Simulation summary

| compound | space group | system | functional | result |
|---|---|---|---|---|
| VNi5Cu2 | I4/mmm | - | r2SCAN | shear modulus 90.3 GPa; Young's modulus 237 GPa; Poisson ratio 0.31; density 9.00 g/cm³; hydrostatic bulk modulus 213 GPa; universal anisotropy index 1.2 |
| Mg2Zn2SnSiO8 | C2/m | - | LDA | mean electron mass 0.28 electron masses |
| ScNi3B2 | Imma | - | r2SCAN | quadrupole coupling size (B) 0.678 MHz; highest NQR line (B) 0.382 MHz |
| hR6-CaSi2 | - | - | r2SCAN | interband ε2 (0.5 eV) 0.57; interband ε2 (0.75 eV) 1.5; interband ε2 (1 eV) 1.1; interband ε2 (1.25 eV) 3.3; interband ε2 (1.5 eV) 7.0; interband ε2 (2 eV) 10 |
| Sr2P2Se6 | P21/c | at 600 K | r2SCAN+rVV10 | frequency below which heat is carried (50%) 30 cm-1; frequency below which heat is carried (90%) 79 cm-1 |
| KCrHfS4 | Pm | - | r2SCAN | mean Bader charge (K) 0.84 e; mean Bader charge (Cr) 1.42 e; mean Bader charge (Hf) 2.27 e; mean Bader charge (S) -1.13 e |
| AuAl3P4 | P3m1 | - | PET-OMat-S (machine-learned potential) | lowest optical phonon at the zone centre (negative if imaginary) 51.38 cm⁻¹ |
| Sr2PtCuP2 | P-6m2 | - | r2SCAN | quadrupole coupling size (Cu) 55.0 MHz; highest NQR line (Cu) 27.5 MHz |
| LiCu2AsS4 | I-42m | at a temperature of 300 K | r2SCAN | frequency below which heat is carried (50%) 39 cm-1; frequency below which heat is carried (90%) 68 cm-1 |
| Ni3C | R-3c | +2% biaxial strain in the (10-10) plane | PET-OMAD-S (machine-learned potential) | energy relative to the unstrained cell 6.169 meV/atom; mean in-plane stress, positive in tension 5.272 GPa |
| Co2Mn3Ti(PO4)6 | P1 | - | r2SCAN+U | energy above hull 34 meV/atom; density 3.49 g/cm³ |
| Ta6PtSn | Pm-3 | - | r2SCAN | volume 17.9 Å³ per atom |